r²SCAN+rVV10 predicts that hafnium silicate (101) (I4₁/amd) grown on copper(100) (Fm3̄m) (remark: this method missed its lab check) has a zero-frequency relative permittivity of the film's bulk crystal in the out-of-plane direction of 11.4 and a bulk electronic dielectric constant of the film material normal to the interface of 3.77. r²SCAN+rVV10 gives I-42d SiO2(001) on Fm-3m Cu(100) (remark: this method missed its lab check) a zero-frequency relative permittivity of the film's bulk crystal in the out-of-plane direction of 4.02 and a bulk electronic dielectric constant of the film material normal to the interface of 2.21. r²SCAN+rVV10 predicts that calcium fluoride (110) (Fm3̄m) grown on FeCo(110) (Pm3̄m) (remark: this method missed its lab check) has a zero-frequency relative permittivity of the film's bulk crystal in the out-of-plane direction of 7.05 and a bulk electronic dielectric constant of the film material normal to the interface of 2.20.